We ran PBEsol on Ta4Os2NiPdSn4 (space group I-4, tetragonal) and found that its unit-cell volume is 459.0 Å³ and its number of atoms in the cell is 24.

When BiSb7P6Se2 (space group Cm, monoclinic) is calculated with PET-OMat-S (machine-learned potential), the unit-cell volume is 820.5 Å³ and the number of formula units Z is 2.

When SrPH (space group R3m, rhombohedral) is calculated with r2SCAN, the unit-cell volume (hexagonal axes, Z = 3) is 188.6 Å³ and the volume per atom is 20.95 Å³.

We ran rev-vdW-DF2 on PbSi3C3Sn (space group R3m, rhombohedral) and found that its unit-cell volume (hexagonal axes, Z = 3) is 365.3 Å³.

We ran r2SCAN+rVV10 on Y4Bi3 (space group I-43d) and found that its unit-cell volume is 821.0 Å³ and its number of atoms in the cell is 28.

When Ca3Mg3InGa2 (space group P-62m, hexagonal) is calculated with r2SCAN, the unit-cell volume is 227.1 Å³ and the number of formula units Z is 1.

We ran r2SCAN on YAgSi (space group Pnma, orthorhombic) and found that its unit-cell volume is 240.6 Å³ and its number of formula units Z is 4.

When C3HAg2N3O3 (space group C2/c) is calculated with r2SCAN+rVV10, the unit-cell volume (96 atoms) is 1045 Å³.

When ordered Rb0.5Cs2.5As (space group P3m1, trigonal) is calculated with r2SCAN, the unit-cell volume (8 atoms) is 386.1 Å³ and the volume per atom is 48.27 Å³.

We ran r2SCAN on BaIr2BP (space group P4/mmm, tetragonal) and found that its unit-cell volume (10 atoms) is 188.3 Å³ and its volume per atom is 18.83 Å³.

When tin disulfide (SnS2) (space group Pa-3, cubic) is calculated with HSE06, the unit-cell volume is 316.8 Å³ and the number of formula units Z is 4.

When Co3Cu4Al5 (space group Cmm2, orthorhombic) is calculated with EAM (force field), the unit-cell volume is 342.6 Å³, the number of atoms in the cell is 24 and the volume per atom is 14.27 Å³.

When CaAu2Al (space group Pnma, orthorhombic) is calculated with r2SCAN, the unit-cell volume is 327.0 Å³ and the number of formula units Z is 4.

We ran SCAN on Ti4RuAu (space group P4/mmm) and found that its unit-cell volume (Z = 1) is 95.60 Å³.

When Ba2ZrGeO6 (space group Amm2, orthorhombic) is calculated with r2SCAN+rVV10, the unit-cell volume is 273.9 Å³ and the number of atoms in the cell is 20.

We ran PBE on C2H4B6O7 (space group C2, monoclinic) and found that its unit-cell volume is 962.5 Å³, its number of atoms in the cell is 38 and its volume per atom is 25.33 Å³.